Crystal; Symmetry; System; Method; Remark; Result
lanthanum platinum oxide (La₄Pt₆O₁₉); I23; -; DFT-r2SCAN; -; "electrons per atom (filled shells, O 2p) 4.8; band centre from the Fermi level (filled shells, O 2p) -3.56 eV"
C10H4N2S2; P-1; -; DFT (LDA); -; mean electron effective mass 2.24 electron masses
cubic La2O3; Ia-3; at 600 K; DFT-r2SCAN; -; "frequency below which heat is carried (50%) 42 cm-1; frequency below which heat is carried (90%) 103 cm-1"
interface between Tm and AlAs(110); -; -; r2SCAN with HSE06 band edges; "this method failed a lab check: a barrier's change between two contacts on one III–V crystal; this method failed a lab check: a barrier's change between two nitrides or other such compounds on Si or Ge; 4f levels left out"; "electron barrier 0.451 eV; hole barrier 1.54 eV"
CuIn₅S₄Se₄; P4̄2m; P(Se) center, on 1 of 8 sublattice sites; PET-MAD-S 1.6 (machine-learned potential); -; substitution energy 1.45 eV
antiperovskite SrPt₃P; -; -; DFT-r2SCAN; -; "colour CIELAB (L*) 79; colour CIELAB (a*) -3; colour CIELAB (C*) 4"
tantalum molybdenum oxide (TaMoO₅); C2/c; -; r2SCAN+U; -; "bulk over shear modulus 2.24; longitudinal sound speed 6.86 km/s; transverse sound speed 3.63 km/s; mean sound speed 4.06 km/s; Debye temperature 526 K; minimum lattice thermal conductivity 1.5 W/(m K)"
wolframite-type NiMoO₄; -; ε_biax = -2% in the (001) plane; DFT-PBEsol; -; volume 10.0 Å³ per atom